{"formula": "ordered K0.5Na0.5BCl4", "sg": "R-3", "xc": "r²SCAN+rVV10 shifted to the HSE06 gap", "RI (long-wavelength limit)": 1.69, "ion-clamped dielectric constant": 2.84, "optical constant n at 589 nm": 1.70, "optical anisotropy Δn in the long-wavelength limit": 0.006, "birefringence (λ = 589 nm)": 0.006, "Abbe number": 53}
{"formula": "Sr2PoBr2", "sg": "P-3m1", "xc": "r²SCAN shifted to the HSE06 gap+SOC", "RI (long-wavelength limit)": 2.14, "ion-clamped dielectric constant": 4.57, "optical constant n at 589 nm": 2.29, "optical anisotropy Δn in the long-wavelength limit": 0.059, "birefringence (λ = 589 nm)": 0.102, "photon energy at which the direct absorption coefficient reaches 1 μm⁻¹ [eV]": 2.82}
{"formula": "C12H18O5", "sg": "Pc", "xc": "r²SCAN+rVV10 shifted to the HSE06 gap", "RI (long-wavelength limit)": 1.60, "ion-clamped dielectric constant": 2.57, "optical constant n at 589 nm": 1.62, "optical anisotropy Δn in the long-wavelength limit": 0.083, "birefringence (λ = 589 nm)": 0.090, "Abbe number": 53}
{"formula": "C3H8O6P2Zn", "sg": "P21/c", "xc": "r²SCAN+rVV10 shifted to the HSE06 gap", "RI (long-wavelength limit)": 1.60, "ion-clamped dielectric constant": 2.56, "optical constant n at 589 nm": 1.61, "optical anisotropy Δn in the long-wavelength limit": 0.010, "birefringence (λ = 589 nm)": 0.011, "Abbe number": 73}
{"formula": "V4O3F5", "sg": "Cm", "xc": "r²SCAN+U shifted to the HSE06 gap", "RI (long-wavelength limit)": 2.84, "ion-clamped dielectric constant": 8.05, "optical constant n at 589 nm": 1.61, "optical anisotropy Δn in the long-wavelength limit": 2.079, "birefringence (λ = 589 nm)": 2.129, "photon energy at which the direct absorption coefficient reaches 1 μm⁻¹ [eV]": 1.10}
{"formula": "MgRb2SiS4", "sg": "Fddd", "xc": "r²SCAN+rVV10 shifted to the HSE06 gap", "RI (long-wavelength limit)": 1.90, "ion-clamped dielectric constant": 3.60, "optical constant n at 589 nm": 1.95, "optical anisotropy Δn in the long-wavelength limit": 0.054, "birefringence (λ = 589 nm)": 0.059, "Abbe number": 25}
{"formula": "rock-salt CaPo", "xc": "r²SCAN shifted to the HSE06 gap+SOC", "RI (long-wavelength limit)": 2.75, "ion-clamped dielectric constant": 7.56, "optical constant n at 589 nm": 3.37, "photon energy at which the direct absorption coefficient reaches 1 μm⁻¹ [eV]": 1.83, "calculated optical absorption onset relative to Eg [eV]": 0.55, "photon energy at which the direct absorption coefficient reaches 10 μm⁻¹ [eV]": 2.33}
{"formula": "CrZnP2O7", "sg": "P-1", "xc": "r²SCAN+U shifted to the HSE06 gap", "RI (long-wavelength limit)": 1.69, "ion-clamped dielectric constant": 2.86, "optical constant n at 589 nm": 1.70, "optical anisotropy Δn in the long-wavelength limit": 0.044, "birefringence (λ = 589 nm)": 0.045, "Abbe number": 71}
{"formula": "Rb2LiCmCl6", "sg": "Fm-3m", "xc": "r²SCAN+rVV10 shifted to the HSE06 gap", "RI (long-wavelength limit)": 1.68, "ion-clamped dielectric constant": 2.81, "optical constant n at 589 nm": 1.70, "Abbe number": 49, "photon energy at which the direct absorption coefficient reaches 1 μm⁻¹ [eV]": 6.33, "calculated optical absorption onset relative to Eg [eV]": 0.18}
{"formula": "PaBiSi2O8", "sg": "I-4m2", "xc": "r²SCAN shifted to the HSE06 gap", "RI (long-wavelength limit)": 2.02, "ion-clamped dielectric constant": 4.07, "optical constant n at 589 nm": 2.08, "optical anisotropy Δn in the long-wavelength limit": 0.055, "birefringence (λ = 589 nm)": 0.051, "Abbe number": 23}
{"formula": "NaSb3F10", "sg": "P63", "xc": "r²SCAN shifted to the HSE06 gap", "RI (long-wavelength limit)": 1.62, "ion-clamped dielectric constant": 2.61, "optical constant n at 589 nm": 1.64, "optical anisotropy Δn in the long-wavelength limit": 0.066, "birefringence (λ = 589 nm)": 0.073, "Abbe number": 38}
{"formula": "BiYO2S", "sg": "P21/m", "xc": "r²SCAN shifted to the HSE06 gap+SOC", "RI (long-wavelength limit)": 2.46, "ion-clamped dielectric constant": 6.08, "optical constant n at 589 nm": 2.63, "optical anisotropy Δn in the long-wavelength limit": 0.150, "birefringence (λ = 589 nm)": 0.190, "Abbe number": 11}
{"formula": "barium yttrium oxide (Ba3Y2O6)", "sg": "Pbam", "xc": "r²SCAN shifted to the HSE06 gap", "RI (long-wavelength limit)": 1.94, "ion-clamped dielectric constant": 3.78, "optical constant n at 589 nm": 1.98, "optical anisotropy Δn in the long-wavelength limit": 0.024, "birefringence (λ = 589 nm)": 0.027, "Abbe number": 35}
{"formula": "CuNi2P2O8", "sg": "P-1", "xc": "r²SCAN+U shifted to the HSE06 gap", "RI (long-wavelength limit)": 1.77, "ion-clamped dielectric constant": 3.12, "optical constant n at 589 nm": 1.80, "optical anisotropy Δn in the long-wavelength limit": 0.119, "birefringence (λ = 589 nm)": 0.142, "Abbe number": 35}
{"formula": "Cm4TiO4Se4", "sg": "C2/m", "xc": "r²SCAN shifted to the HSE06 gap", "RI (long-wavelength limit)": 2.70, "ion-clamped dielectric constant": 7.28, "optical constant n at 589 nm": 2.47, "optical anisotropy Δn in the long-wavelength limit": 0.451, "birefringence (λ = 589 nm)": 0.680, "photon energy at which the direct absorption coefficient reaches 1 μm⁻¹ [eV]": 1.44}
{"formula": "Ce2LaGeN5", "sg": "I4/mcm", "xc": "r²SCAN shifted to the HSE06 gap", "RI (long-wavelength limit)": 3.08, "ion-clamped dielectric constant": 9.50, "optical constant n at 589 nm": 3.81, "optical anisotropy Δn in the long-wavelength limit": 0.154, "birefringence (λ = 589 nm)": 0.403, "photon energy at which the direct absorption coefficient reaches 1 μm⁻¹ [eV]": 2.00}
{"formula": "Rb2LiBP2", "sg": "C2/m", "xc": "r²SCAN+rVV10 shifted to the HSE06 gap", "RI (long-wavelength limit)": 2.25, "ion-clamped dielectric constant": 5.08, "optical constant n at 589 nm": 2.53, "optical anisotropy Δn in the long-wavelength limit": 0.414, "birefringence (λ = 589 nm)": 0.680, "photon energy at which the direct absorption coefficient reaches 1 μm⁻¹ [eV]": 2.53}
{"formula": "palladium plutonium iodide (PdPuI6)", "sg": "C2/m", "xc": "r²SCAN+rVV10 shifted to the HSE06 gap", "RI (long-wavelength limit)": 3.05, "ion-clamped dielectric constant": 9.33, "optical constant n at 589 nm": 2.50, "optical anisotropy Δn in the long-wavelength limit": 0.944, "birefringence (λ = 589 nm)": 1.871, "photon energy at which the direct absorption coefficient reaches 1 μm⁻¹ [eV]": 0.85}
{"formula": "C3H10CaCl2N2O4", "sg": "P-1", "xc": "r²SCAN+rVV10 shifted to the HSE06 gap", "RI (long-wavelength limit)": 1.60, "ion-clamped dielectric constant": 2.55, "optical constant n at 589 nm": 1.61, "optical anisotropy Δn in the long-wavelength limit": 0.147, "birefringence (λ = 589 nm)": 0.155, "Abbe number": 52}
{"formula": "Na3Tb2YTe6", "sg": "C2/m", "xc": "r²SCAN+rVV10 shifted to the HSE06 gap", "RI (long-wavelength limit)": 2.61, "ion-clamped dielectric constant": 6.83, "optical constant n at 589 nm": 2.94, "optical anisotropy Δn in the long-wavelength limit": 0.169, "birefringence (λ = 589 nm)": 0.305, "photon energy at which the direct absorption coefficient reaches 1 μm⁻¹ [eV]": 2.86}
{"formula": "SmAsTe", "sg": "Pnma", "xc": "r²SCAN+rVV10 shifted to the HSE06 gap", "RI (long-wavelength limit)": 4.16, "ion-clamped dielectric constant": 17.3, "optical constant n at 589 nm": 4.23, "optical anisotropy Δn in the long-wavelength limit": 0.538, "birefringence (λ = 589 nm)": 1.075, "photon energy at which the direct absorption coefficient reaches 1 μm⁻¹ [eV]": 0.55}
{"formula": "barium cadmium phosphide (BaCdP)", "sg": "C2/m", "xc": "r²SCAN+rVV10 shifted to the HSE06 gap", "RI (long-wavelength limit)": 3.19, "ion-clamped dielectric constant": 10.2, "optical constant n at 589 nm": 4.12, "optical anisotropy Δn in the long-wavelength limit": 0.214, "birefringence (λ = 589 nm)": 0.716, "photon energy at which the direct absorption coefficient reaches 1 μm⁻¹ [eV]": 1.16}
{"formula": "dysprosium manganese oxide (DyMn2O5)", "sg": "Pbam", "xc": "r²SCAN+U shifted to the HSE06 gap", "RI (long-wavelength limit)": 2.26, "ion-clamped dielectric constant": 5.10, "optical constant n at 589 nm": 2.36, "optical anisotropy Δn in the long-wavelength limit": 0.170, "birefringence (λ = 589 nm)": 0.184, "Abbe number": 17}
{"formula": "SrPb2GeTe4", "sg": "P2/m", "xc": "r²SCAN+rVV10 shifted to the HSE06 gap", "RI (long-wavelength limit)": 4.19, "ion-clamped dielectric constant": 17.5, "optical constant n at 589 nm": 5.80, "optical anisotropy Δn in the long-wavelength limit": 0.102, "birefringence (λ = 589 nm)": 0.783, "photon energy at which the direct absorption coefficient reaches 1 μm⁻¹ [eV]": 1.38}
{"formula": "TlSbO2", "sg": "C2/c", "xc": "r²SCAN+rVV10 shifted to the HSE06 gap", "RI (long-wavelength limit)": 2.30, "ion-clamped dielectric constant": 5.30, "optical constant n at 589 nm": 2.44, "optical anisotropy Δn in the long-wavelength limit": 0.158, "birefringence (λ = 589 nm)": 0.199, "photon energy at which the direct absorption coefficient reaches 1 μm⁻¹ [eV]": 3.29}
{"formula": "V2O3F", "sg": "Amm2", "xc": "r²SCAN+U shifted to the HSE06 gap", "RI (long-wavelength limit)": 2.53, "ion-clamped dielectric constant": 6.38, "optical constant n at 589 nm": 3.56, "optical anisotropy Δn in the long-wavelength limit": 0.231, "birefringence (λ = 589 nm)": 0.766, "photon energy at which the direct absorption coefficient reaches 1 μm⁻¹ [eV]": 2.10}
{"formula": "Pa2O2Se2S", "sg": "R-3m", "xc": "r²SCAN+rVV10 shifted to the HSE06 gap", "RI (long-wavelength limit)": 3.25, "ion-clamped dielectric constant": 10.6, "optical constant n at 589 nm": 4.11, "optical anisotropy Δn in the long-wavelength limit": 0.068, "birefringence (λ = 589 nm)": 0.342, "photon energy at which the direct absorption coefficient reaches 1 μm⁻¹ [eV]": 1.36}
{"formula": "AuZrF6", "sg": "P-1", "xc": "r²SCAN+rVV10 shifted to the HSE06 gap", "RI (long-wavelength limit)": 1.64, "ion-clamped dielectric constant": 2.68, "optical constant n at 589 nm": 1.67, "optical anisotropy Δn in the long-wavelength limit": 0.113, "birefringence (λ = 589 nm)": 0.145, "Abbe number": 19}
{"formula": "scandium oxide (Sc2O3)", "sg": "R-3c", "xc": "r²SCAN shifted to the HSE06 gap", "RI (long-wavelength limit)": 1.99, "ion-clamped dielectric constant": 3.97, "optical constant n at 589 nm": 2.03, "optical anisotropy Δn in the long-wavelength limit": 0.063, "birefringence (λ = 589 nm)": 0.068, "Abbe number": 40, "lab value": "Sc2O3 (Ia-3): electronic permittivity = 4 (square of refractive index); Sc2O3 (cubic, Ia-3): refractive index = 1.9943 (at 589 nm)"}
{"formula": "ordered CdTe0.8S0.2", "sg": "R3m", "xc": "r²SCAN+rVV10 shifted to the HSE06 gap", "RI (long-wavelength limit)": 2.64, "ion-clamped dielectric constant": 6.97, "optical constant n at 589 nm": 2.84, "optical anisotropy Δn in the long-wavelength limit": 0.030, "birefringence (λ = 589 nm)": 0.006, "photon energy at which the direct absorption coefficient reaches 1 μm⁻¹ [eV]": 1.22}
{"formula": "aluminum chromium chloride (AlCrCl6)", "sg": "C2", "xc": "r²SCAN+U+rVV10 shifted to the HSE06 gap", "RI (long-wavelength limit)": 1.88, "ion-clamped dielectric constant": 3.55, "optical constant n at 589 nm": 1.93, "optical anisotropy Δn in the long-wavelength limit": 0.062, "birefringence (λ = 589 nm)": 0.073, "Abbe number": 26}
{"formula": "ordered K0.5Na0.5FeBr4", "sg": "P-3", "xc": "r²SCAN+U+rVV10 shifted to the HSE06 gap", "RI (long-wavelength limit)": 1.88, "ion-clamped dielectric constant": 3.52, "optical constant n at 589 nm": 1.98, "optical anisotropy Δn in the long-wavelength limit": 0.010, "birefringence (λ = 589 nm)": 0.010, "Abbe number": 8.9}